First-principles data

compound; space group; functional; remark; net moment m per formula unit [Bohr magnetons]
monoclinic K₂Hg₃Ge₂S₈; C2, #5; DFT-PBE; -; 0.00
monoclinic La₆Y₅ScO₁₈; P2₁/c, #14; DFT (r2SCAN); -; 0.00
PaSe2I2; C2/m; r2SCAN+rVV10; -; 1.0
monoclinic SnNb₂SeS₄; P2₁/c, #14; r2SCAN+rVV10; -; 0.00
monoclinic Zn₂SbN₃ (zinc antimony nitride); C2/m, #12; r2SCAN+rVV10; -; 0.00
trigonal WTi₂S₆; P3̄1m, #162; DFT-PBEsol; another spin order may be lower; 1.26
tetragonal NiRh₂Al₃; P4/mmm, #123; DFT (r2SCAN); -; 0.00
β-mercury(II) chromate; -; HSE06+D3; -; 0.00
tetragonal ZrCoNi₆; P4/mmm, #123; MN15-L; another spin order may be lower; 4.24
tetragonal CaCu₂Ge₂; I4/mmm, #139; DFT (r2SCAN); -; 0.00
spinel ZnCr2S4; Fd-3m; DFT (r2SCAN); -; 6.00
orthorhombic PtGe₂ (platinum digermanide); Pnnm, #58; DFT (r2SCAN); -; 0.00
monoclinic Ag₂CuF₆; P2₁/c, #14; DFT (r2SCAN); -; 1.00
tetragonal CsTlI₄; I4/mcm, #140; r2SCAN+rVV10; -; 0.00
orthorhombic K₄AgPbBi₂; Pma2, #28; r2SCAN+rVV10; -; 0.00
trigonal LaIr₂O₆; P3̄1m, #162; optB88-vdW; other calculations of this phase find no net moment; 2.04
tetragonal CaMgPb; P4/nmm, #129; DFT (r2SCAN); -; 0.00
cubic BPS₃; P2₁3, #198; DFT (r2SCAN); -; 0.00
orthorhombic Sc₇Pd₂Te₂; Imm2, #44; DFT (r2SCAN); -; 0.69
HgCd2Zn2; R-3m; r2SCAN+rVV10; -; 0.00
tetragonal ThCu₂Ge₂; I4/mmm, #139; DFT (r2SCAN); -; 0.00
cubic Sn₃As₄; P4̄3m, #215; r2SCAN+rVV10; -; 0.00
orthorhombic Ca₂MgCo₂; Immm, #71; DFT (r2SCAN); "doubtful: it relaxed to a cell whose proportions differ from the given one's by over 8%; another spin order may be lower"; 2.60
hexagonal LuAuP; P6₃/mmc, #194; DFT (r2SCAN); -; 0.00
orthorhombic ScIrAs; Pnma, #62; DFT (r2SCAN); -; 0.00
tetragonal BaMgSn; P4/nmm, #129; rev-vdW-DF2; -; 0.00
orthorhombic CoRh₂F₁₁; Iba2, #45; r2SCAN+U+rVV10; -; 6.00
Y6FeBi2; P-62m; r2SCAN+rVV10; -; 0.31
orthorhombic KAuS; Cmcm, #63; DFT (r2SCAN); -; 0.00
monoclinic Ti₅MnIr₆; P2/m, #10; DFT (r2SCAN); -; 0.00
tetragonal Sc₂V₃Si₄; P4₁2₁2, #92; DFT (r2SCAN); -; 0.00
orthorhombic MnLi₄Au; Cmmm, #65; HSE03; not the ground state; 0.00